{"compound": "BeCs2O2", "space_group": "P21/c", "method": "r2SCAN shifted to the HSE06 gap", "static refractive index n(0)": 1.73, "ε_∞": 3.01, "n at 589 nm": 1.76, "double refraction at long wavelengths": 0.057, "birefringence at 589 nm": 0.068, "reciprocal dispersive power": 34}
{"compound": "wurtzite GaN", "space_group": "P63mc", "system": "C on N's site next to interstitial F", "method": "HSE06", "remark": "C_N–F_i can rearrange into a lower defect; F_i can rearrange into a lower defect", "complex binding energy for C(N)^0 + F(i)^0 → (C(N)-F(i))^0 (positive means attraction) [eV]": 2.14, "complex binding energy for C(N)^- + F(i)^- → (C(N)-F(i))^2- (positive means attraction) [eV]": -0.33}
{"compound": "CrHg3O2F6", "space_group": "C2/m", "method": "r2SCAN+U+rVV10 shifted to the HSE06 gap", "static refractive index n(0)": 1.86, "ε_∞": 3.47, "n at 589 nm": 1.93, "double refraction at long wavelengths": 0.206, "birefringence at 589 nm": 0.247, "threshold energy for direct absorption of 1 per micrometer [eV]": 2.56}
{"compound": "P63/mmc La(0001) on I41/a CaMoO4(112)", "method": "r2SCAN+rVV10", "minimum interfacial distance [Å]": 2.25, "interface dipole [eV]": -0.712}
{"compound": "AgPd7Ge2", "space_group": "I4/mmm", "method": "r²SCAN", "average volume per atom [Å^3/atom]": 16.0}
{"compound": "SiC", "space_group": "F-43m", "system": "Fe(i) diffusion, 3C, q=0, unpaired electrons: 2", "method": "r²SCAN", "3D migration barrier [eV]": 2.86}
{"compound": "AlSrF5", "space_group": "P21/c", "system": "S incorporated on the F sublattice, Wyckoff position 4e at (0.22, 0.61, 0.85)", "method": "r2SCAN with HSE06 band edges", "remark": "further charges may be stable", "acceptor level (0/−) above E_v [eV]": 5.40, "acceptor level (0/−) below E_c [eV]": 4.42}
{"compound": "Fe3B4", "space_group": "Immm", "method": "r²SCAN", "shear modulus of elasticity [GPa]": 163, "elastic modulus [GPa]": 405}